DFT results

| crystal | space group | method | average electron velocity over the first 50 nm at 100 kV/cm [10⁷ cm/s] | electron v_d (100 kV/cm) [10⁷ cm/s] |
|---|---|---|---|---|
| bismuth copper selenium oxide | P4/nmm, #129 | ensemble Monte Carlo (on r2SCAN's valleys corrected by HSE06) | 1.59 | 1.30 |